compound & space group & theory & result \\
\hline
CaCrIrO6 & P-31c & r2SCAN & atomic volume 12.3 Å³/atom \\
CuAu-type CuInSe$_2$ & - & r2SCAN+rVV10 & abs(C$_Q$) for In 13.3 MHz; highest nuclear quadrupole resonance frequency of indium 2.22 MHz; electric field gradient (EFG) V$_{zz}$ at selenium nuclei -15.1 ×10²¹ V/m²; Se-site field-gradient asymmetry parameter 0.51 \\